Calculations on LiCdAs (#186) with DFT (PBEsol) yield a lowest optical phonon frequency at Γ (imaginary shown as negative) of 52.88 cm^-1.